{"formula": "rhombohedral Mn₂MoN", "sg": "R3m", "case": "-1% (112̄0) biaxial strain", "xc": "r²SCAN", "remark": "doubtful", "volume [Å³ per atom]": 11.2}
{"formula": "K2WSe4", "sg": "Pnma", "xc": "r2SCAN+rVV10", "volume [Å³ per atom]": 30.8}
{"formula": "trigonal PbHoInBr₆", "sg": "P3̄1c", "xc": "r2SCAN+rVV10", "volume [Å³ per atom]": 36.3}
{"formula": "monoclinic Ca₂AuZn₃", "sg": "Cm", "xc": "GGA-PBEsol", "volume [Å³ per atom]": 20.4}
{"formula": "orthorhombic Hf₆Co₄Si₃Ge₃", "sg": "Amm2", "xc": "r²SCAN", "volume [Å³ per atom]": 15.4}
{"formula": "rhombohedral Ca₂HgZnTe₄", "sg": "R3m", "xc": "vdW-DF2", "volume [Å³ per atom]": 41.5}
{"formula": "orthorhombic GdYMn₂Fe₂Si₄", "sg": "C222", "xc": "HSE", "remark": "doubtful", "volume [Å³ per atom]": 17.0}
{"formula": "tetragonal PaInPb₂", "sg": "P4/mmm", "xc": "r²SCAN", "volume [Å³ per atom]": 26.8}
{"formula": "Co₂₁GeWB₆", "sg": "Fm3̄m", "case": "random-alloy phase", "xc": "r²SCAN", "volume [Å³ per atom]": 9.7}
{"formula": "orthorhombic Ba₂Mg₂Se₃S", "sg": "Pmm2", "xc": "HSE", "volume [Å³ per atom]": 27.8}
{"formula": "Na8Si7O18", "sg": "R-3c", "xc": "r²SCAN", "volume [Å³ per atom]": 11.1}
{"formula": "monoclinic Bi₂MgNiO₆", "sg": "P2₁/c", "xc": "r2SCAN+U", "volume [Å³ per atom]": 11.8}
{"formula": "Sc3RuIr2Ga3", "sg": "P-62m", "xc": "r²SCAN", "volume [Å³ per atom]": 16.5}
{"formula": "rhombohedral CsRbS", "sg": "R3̄m", "xc": "GGA-PBEsol", "volume [Å³ per atom]": 40.1}
{"formula": "monoclinic BaCaZrPbO₆", "sg": "C2/m", "case": "2:2 superlattice", "xc": "r²SCAN", "volume [Å³ per atom]": 14.4}
{"formula": "BeZnSiGeAs4", "sg": "P1", "xc": "SevenNet-0+D3(BJ) (machine-learned potential)", "volume [Å³ per atom]": 20.3}